Simulation summary

* intermetallic Sc₄ZrAg₅ in P4/mmm, (101) surface plane, 9.9 Å slab: r²SCAN avg. NN distance rNN 2.864 angstrom, film thickness t from the outermost nuclear positions 9.296 angstrom, minimum atomic pair distance r_min 2.822 angstrom
* palladium tin selenide PdSnSe₄ in P2/m, 2D slab, 2L: r²SCAN+D3(BJ) avg. NN distance rNN 2.553 angstrom, height difference Δz between the highest and lowest atoms 8.649 angstrom, mean layer spacing 5.639 angstrom
* Sc2Zn2Al in P4/mbm, (100) surface, 13.4 Å film: r²SCAN avg. NN distance rNN 2.634 angstrom, film thickness t from the outermost nuclear positions 12.05 angstrom, minimum atomic pair distance r_min 2.467 angstrom
* intermetallic Zr₆Co₄AgAu in I4/mmm, uniaxial [001] strain of +1%, laterally clamped: r²SCAN avg. NN distance rNN 2.761 angstrom, shortest Zr–neighbor distance in the first coordination shell 2.692 angstrom, maximum first-shell Zr–neighbour separation r_max 3.170 angstrom
* MgNi in P63/mmc, (10-10) surface, 8.6 Å film: r²SCAN avg. NN distance rNN 2.488 angstrom, film thickness t from the outermost nuclear positions 7.147 angstrom, minimum atomic pair distance r_min 2.235 angstrom
* TaSnSSe3 in P3m1, +4.5% shear strain between [11-20] and [1-100]: r²SCAN+D3(BJ) avg. NN distance rNN 2.587 angstrom, shortest Se–neighbor distance in the first coordination shell 2.609 angstrom, maximum first-shell Se–neighbour separation r_max 2.681 angstrom
* Pd5Au in Cmmm, (010) surface, 11.7 Å film: r²SCAN avg. NN distance rNN 2.768 angstrom, film thickness t from the outermost nuclear positions 9.844 angstrom, minimum atomic pair distance r_min 2.756 angstrom
* intermetallic YReNi₄ in F4̄3m, at the lattice parameters of YMnNi₄: r²SCAN avg. NN distance rNN 2.567 angstrom, average of the 16 shortest interatomic distances from the Re site 2.887 angstrom
* ordered MnIn₀.₅Ga₀.₅ in P4/mmm: GGA-PBEsol avg. NN distance rNN 2.725 angstrom, lattice parameter a 3.933 angstrom, c 3.772 angstrom, average of the 12 shortest interatomic distances from the In site 2.744 angstrom
* tantalum hafnium silicide TaHfSi in Fmmm, at the lattice parameters of TaNbSi: r²SCAN avg. NN distance rNN 2.612 angstrom, average of the 15 shortest interatomic distances from the Hf site 3.024 angstrom
* intermetallic TaPd in P4/nmm, uniaxial [100] strain of +1.6%, laterally clamped: r²SCAN avg. NN distance rNN 2.709 angstrom, shortest Ta–neighbor distance in the first coordination shell 2.709 angstrom, maximum first-shell Ta–neighbour separation r_max 3.340 angstrom
* intermetallic NiSn in P6₃/mmc, uniaxial [0001] strain of +1.5%, laterally clamped: r²SCAN avg. NN distance rNN 2.586 angstrom, shortest Sn–neighbor distance in the first coordination shell 2.613 angstrom, maximum first-shell Sn–neighbour separation r_max 2.613 angstrom
* MgAg2SnS4 in P-42m, -3% biaxial strain in the (001) plane, other dimensions held: HSE avg. NN distance rNN 2.421 angstrom, shortest S–neighbor distance in the first coordination shell 2.387 angstrom, maximum first-shell S–neighbour separation r_max 2.514 angstrom
* ScF3 in P63/mmc, on the lattice of YF3: HSE avg. NN distance rNN 2.188 angstrom, average of the 11 shortest interatomic distances from the Sc site 2.440 angstrom
* intermetallic Ni₃In in P6₃/mmc, uniaxial [0001] strain of -2.4%, laterally clamped: r²SCAN avg. NN distance rNN 2.506 angstrom, shortest Ni–neighbor distance in the first coordination shell 2.471 angstrom, maximum first-shell Ni–neighbour separation r_max 2.817 angstrom
* Ba2SrCaCu in P4/mmm, on the lattice of Ba2SrCaAg: r²SCAN avg. NN distance rNN 3.410 angstrom, average of the 6 shortest interatomic distances from the Cu site 3.188 angstrom
* VSnS₂Se₂ in P2/m, 2D slab, 2L: rev-vdW-DF2 avg. NN distance rNN 2.458 angstrom, height difference Δz between the highest and lowest atoms 9.069 angstrom, mean layer spacing 5.806 angstrom
* intermetallic Mg₂Rh₃In in P4/mmm, (110) surface plane, 4.4 Å slab: r²SCAN avg. NN distance rNN 2.654 angstrom, film thickness t from the outermost nuclear positions 2.716 angstrom, minimum atomic pair distance r_min 2.605 angstrom
* V₆NO in R3̄, at the lattice parameters of Ti₆NO: r²SCAN avg. NN distance rNN 2.019 angstrom, average of the 2 shortest interatomic distances from the V site 2.044 angstrom
* intermetallic Ta₄Mo₃ in R3m, (112̄0) surface plane, 11.3 Å slab: r²SCAN avg. NN distance rNN 2.706 angstrom, film thickness t from the outermost nuclear positions 9.220 angstrom, minimum atomic pair distance r_min 2.655 angstrom
* MgBeGe₂P₄ in I4̄, at the lattice parameters of MgBeSi₂P₄: r²SCAN avg. NN distance rNN 2.240 angstrom, average of the 4 shortest interatomic distances from the Ge site 2.307 angstrom
* tantalum iron boride TaFeB₂ in Pnma, at the lattice parameters of MoFeB₂: r²SCAN avg. NN distance rNN 1.959 angstrom, average of the 14 shortest interatomic distances from the Ta site 2.543 angstrom
* hafnium tantalum vanadium nitride Hf₂TaV₃N₆ in R32, at the lattice parameters of Hf₂TaNb₃N₆: r²SCAN avg. NN distance rNN 2.189 angstrom, average of the 6 shortest interatomic distances from the V site 2.175 angstrom
* intermetallic Np₂Ni₂In in P4/mbm, (100) surface plane, 10.5 Å slab: GGA-PBEsol (remark: not the ground state) avg. NN distance rNN 2.604 angstrom, film thickness t from the outermost nuclear positions 9.066 angstrom, minimum atomic pair distance r_min 2.471 angstrom
* magnesium chromium fluoride MgCrF₆ in P312, (112̄0) surface plane, 4.8 Å slab: r²SCAN avg. NN distance rNN 1.823 angstrom, film thickness t from the outermost nuclear positions 5.616 angstrom, minimum atomic pair distance r_min 1.702 angstrom